DFT results

We ran vdW-DF2 on VTiO4 [Cmmm] and found that its net magnetisation is 1.00 μB per formula unit.